[EV93] C3H2F6O4S2 (P21): calculated VBM–CBM gap = 5.76 eV
[r²SCAN with HSE06 band edges] chalcopyrite ZnSnP2, vacancy on the phosphorus sublattice: emission FWHM at 300 K for hole capture in charge state -1 = 0.24 eV
[DFT (r2SCAN)] monoclinic La3Ag3Al (C2/m): calculated VBM–CBM gap = 0.00 eV
[DFT (r2SCAN)] cubic Sc3Ni2Al (Fd-3m): CIELAB lightness L* = 80, CIELAB a* = 0.00, yellowness (b*) = 5, CIE 1976 a,b chroma = 5
[DFT (r2SCAN)] tetragonal CrPd12Sn3 (P4/mmm): total magnetic moment per atom = 0.00 μB per atom
[hybrid DFT (HSE06)] monoclinic Ag4P2S7 (C2/c), strontium substitutional on silver, site 8f at 0.04 0.22 0.05: (+/-) transition level above the valence band = 1.70 eV, (+/-) transition level below the conduction band = 1.20 eV
[DFT (r2SCAN)] tetragonal SrAg2GaGe (I4mm): N(EF) = 0.37 per eV per atom
[DFT (r2SCAN)] hexagonal Ti3Mo3Ge2Si (P-62m): dimensionless electron–phonon coupling (EPC) strength λ = 1.10, partial λ of the lowest three phonon branches relative to λ_tot = 20 %, Tc = 16 K, Tc (anisotropic) = 16 K, McMillan Tc = 15 K, critical temperature Tc estimated with the Allen–Dynes equation = 16 K
[r²SCAN+rVV10] tetragonal Cu8Ge (I4/mmm): shear modulus = 50 GPa, tensile modulus = 136 GPa
[r²SCAN+rVV10] VSeS (P3m1): calculated monolayer band gap = 0.00 eV
[hybrid DFT (HSE06)] tetragonal AgHg2AlTe4 (I-42m), vacancy on the aluminum sublattice (remark: further charges may be stable): (0/-) acceptor level above the valence band = 0.39 eV, (0/-) acceptor level below the conduction band = 0.58 eV, (-/3-) transition level above the valence band = 0.74 eV, (-/3-) transition level below the conduction band = 0.23 eV
[hybrid DFT (HSE06)] triclinic Ba3SrSi8O8N8 (P1): total magnetic moment per atom = 0.00 μB per atom
[r²SCAN+rVV10] a-(Al2O3)0.408(ZrO2)0.493(HfO2)0.099 (remark: a learned potential made the glass): harmonic heat capacity at 500 K = 0.665 J/(g K), harmonic heat capacity at 600 K = 0.694 J/(g K)
[DFT (r2SCAN)] monoclinic Fe3Au8 (C2/m), on the lattice of Fe3Pd8: electronic density of states near the Fermi level (within about 0.4 eV) = 0.519 states/eV per atom, spin polarisation of the electronic states near the Fermi level = -52.81 %, Hill shear modulus = 61.97 GPa, Young's modulus (Voigt–Reuss–Hill average) = 173.8 GPa, maximum site-projected spin moment = 3.256 Bohr magnetons, Poisson's ratio (Voigt–Reuss–Hill average) = 0.402
[r²SCAN+U] rhombohedral BaTi3O7 (R-3m): enthalpy of formation = -3.30 eV atom⁻¹
[GW (G0W0@r²SCAN)] Mg2GeO4 (Fd-3m), start: r²SCAN: calculated VBM–CBM gap = 6.53 eV [experimental value: Mg2GeO4 (spinel, Fd-3m): optical gap = 5.1 eV (film, spectroscopic ellipsometry)]
[r²SCAN shifted to the HSE06 gap + SOC] monoclinic Tl2HI2 (C2/m): static index of refraction (electronic only) = 2.48, high-frequency dielectric constant = 6.14, refractive index at 589 nm = 2.81, zero-frequency electronic birefringence Δn(0) = 0.145, refractive-index anisotropy at 589 nm = 0.206, lowest photon energy with direct absorption coefficient α_dir ≥ 1 μm⁻¹ = 2.28 eV
[r²SCAN+rVV10] monoclinic Ta2Te2Se (C2/m): reflectance trough wavelength = 720 nm, minimum reflectance of the dip = 32 %
[r²SCAN+rVV10] monoclinic ZrAg5As2 (P21/m), no spin: enthalpy of formation = -0.27 eV atom⁻¹
[r²SCAN+rVV10] Sr2B2S5 (P1): electron DOS effective mass = 3.8 mₑ, effective density of states in the conduction band at 300 K = 1.9e+20 per cm³, energy separation to the next conduction band = 0.73 eV, effective hole mass = 1.1 mₑ, valence-band density-of-states effective mass = 2.3 mₑ, effective valence band density of states (300 K) = 8.6e+19 per cm³
[hybrid DFT (HSE06)] cubic Ra2CrNbO6 (Fm-3m): calculated Eg (direct) = 3.74 eV, bandgap calculated with spin–orbit coupling (SOC) = 3.65 eV
[DFT (r2SCAN)] rhombohedral Sc4Cu2AgZn (R-3m): calculated VBM–CBM gap = 0.00 eV
[DFT (r2SCAN)] (10-4)-oriented monoclinic Ag2Hg2Te3O12 surface (P21/c): surface formation energy = 0.56 J/m²
[hybrid DFT (HSE06)] orthorhombic TlCrCl3 (Pnma): size of the largest magnetic moment inside any chromium atomic sphere = 3.43 Bohr magnetons